Simulation summary

crystal, space group, system, theory, remark, result
NiUCl6, C2/m, -, r2SCAN+U+rVV10, -, zz component of the Ni electric-field-gradient tensor in its principal axis system 2.93 ×10²¹ V/m²; asymmetry parameter of the electric field gradient at Ni 0.36; Ni NQCC (absolute value) 11.5 MHz; highest-frequency Ni NQR line 5.86 MHz
KBaPO4, "Pnma, orthorhombic", free holes, HSE06 + spin-orbit coupling, "The holes are so heavy that they may hop rather than move in bands, which the calculation assumes", maximum S²σ/τ at 300 K 14 ×10¹⁰ W/(m K² s); maximum S²σ/τ at 600 K 16 ×10¹⁰ W/(m K² s)
CaAgI3, C2/c, (310) surface, r²SCAN, -, specific surface energy 0.11 J m-2
Y2PdO4, Pbca, -, r2SCAN shifted to the HSE06 gap, -, theoretical offset of the absorption onset above the band gap 0.72 eV; direct optical absorption onset E_onset at 10 μm⁻¹ 2.76 eV; α_dir(589 nm) 0.58 per μm; ideal solar cell efficiency for a 0.5 μm thick absorber with direct absorption only 13.7 %
RbScTe2, "P63/mmc, hexagonal", -, r²SCAN, -, hole effective mass (harmonic mean over directions) 0.368 m_0
sinoite (Si2N2O), -, defect pair of a B-for-Si substitution and antisite N on the O sublattice, HSE06, -, (1-/2-) defect level above the top of the valence band 3.74 eV; (1-/2-) defect level below the bottom of the conduction band 2.87 eV
Ag2MgScF7, "Imm2, orthorhombic", -, HSE06, -, optical dielectric constant 2.34; index of refraction 1.53; double refraction 0.017; sub-bandgap reflectance 0.044; electronic polarizability αe 11.2 Å³ per formula unit
MgPdAg, "Cm, monoclinic", -, r²SCAN, -, real part of the dielectric function at 633 nm -9.2; ε″(633 nm) 9.8
Cu3TaTeSe2S, "Cm, monoclinic", -, r²SCAN, -, maximum polar-mode LO frequency ωLO 410 1/cm
Cs3TlO3, C2/m, -, r2SCAN+rVV10, -, formation enthalpy -1.28 eV/atom
AlCrSe3, "Pnma, orthorhombic", -, HSE06, -, theoretical energy gap 1.93 eV
C12H16CdN2O8, "C2/m, monoclinic", at 4.5 GPa, HSE06+D3(BJ), -, theoretical smallest direct gap 4.582 eV; hole effective mass (harmonic mean over directions) 2.478 m_0